Q: What does r2SCAN give for a (110) slab of Lu$_3$Al$_5$O$_{12}$ (LuAG) (Ia$\bar{3}$d, no. 230) (terminated by half a layer of Al, with O beneath, from the bulk band edges)?
A: The VBM depth below vacuum is 7.29 eV.

Task: estimate the r²SCAN+rVV10 result for a (111) slab of TlI (thallium iodide) (Cmcm, no. 63) (I-terminated, with Tl beneath, from the bulk band edges).
Answer: VBM depth below vacuum 5.75 eV
Experimentally, TlI (Cmcm) has a surface ionisation energy of 5.6 eV (photoelectric emission).

Task: estimate the HISS+SOC result for In$_2$TeS$_4$ (100) (I4/m, no. 87) (film thickness 3.6 Å).
Answer: VBM depth below vacuum 7.22 eV

Q: What does r²SCAN+rVV10 give for the (111) surface of C12H16AgBF4N4O2 (P-4) (ending in half a plane of H over 2 H, half a plane of C, CN (out of CH2N), H, C (out of CN) and H, from the bulk band edges)?
A: The VBM depth below vacuum is 6.70 eV.

Q: What does r2SCAN give for the (101) surface of scheelite-type LuVO4 (I41/a) (ending in Lu over O, from the bulk band edges)?
A: The VBM depth below vacuum is 6.33 eV.

Task: estimate the r2SCAN result for a (010) slab of Sr$_2$CeO$_4$ (distrontium cerate) (Pbam, no. 55) (O-terminated, with Sr beneath, from the bulk band edges).
Answer: VBM depth below vacuum 4.25 eV

Q: What does HSE06+D3 give for a sheet of Sb$_2$Te$_3$ (antimony telluride) (P$\bar{3}$m1, no. 164) (3-layer-thick film)?
A: The VBM depth below vacuum is 4.91 eV.

Task: estimate the r2SCAN result for the (11-1) surface of Ba(SCN)2 (C2/c) (ending in S over C, from the bulk band edges).
Answer: VBM depth below vacuum 6.67 eV

Task: estimate the HSE06 result for Ag$_3$CuO$_2$ (11$\bar{2}$0) (R$\bar{3}$m, no. 166) (terminated by half a layer of Ag, with AgCuO$_2$ beneath, from the bulk band edges).
Answer: VBM depth below vacuum 4.84 eV

Q: What does r2SCAN give for CaGa$_4$O$_7$ (100) (C2/c, no. 15) (O-terminated, with Ga beneath, from the bulk band edges)?
A: The VBM depth below vacuum is 7.26 eV.

Q: What does PBEsol+D3(BJ) give for ordered In$_{0.4}$Al$_{0.6}$P (100) (C2, no. 5) (film thickness 4.4 Å)?
A: The VBM depth below vacuum is 4.66 eV.

Q: What does r²SCAN+rVV10 give for AgMgGaTe$_3$ (011) (C222$_1$, no. 20)?
A: The VBM depth below vacuum is 5.62 eV.

Q: What does HSE06 give for Sc$_2$MoO$_6$ (110) (P4$_2$/mnm, no. 136) (O-terminated, with 2 O beneath, from the bulk band edges)?
A: The VBM depth below vacuum is 7.97 eV.

Q: What does r²SCAN+rVV10 give for C$_{12}$H$_8$Cl$_2$CoN$_4$S$_2$ (001) (P$\bar{1}$, no. 2) (Cl-terminated, with Cl, H and C beneath, from the bulk band edges)?
A: The VBM depth below vacuum is 4.40 eV.

Q: What does N12-SX give for Li$_2$RaGeSe$_4$ (100) (I$\bar{4}$2m, no. 121) (film thickness 10.5 Å)?
A: The VBM depth below vacuum is 6.19 eV.

Q: What does r2SCAN give for Ca$_2$AlF$_7$ (010) (Pnma, no. 62)?
A: The VBM depth below vacuum is 9.21 eV.